- HgMn3S2Te2 (No. 160): r2SCAN (remark: another spin order may be lower) magnetic moment 14.92 μB per formula unit
- CaFe2B2 (I4/mmm): PBEsol+SOC magnetic moment 0.00 μB per formula unit
- NaLi3V2F12 (No. 1): PBE+U (remark: another spin order may be lower) magnetic moment 2.00 μB per formula unit
- NiPtO3 (No. 148): r2SCAN+U magnetic moment 0.00 μB per formula unit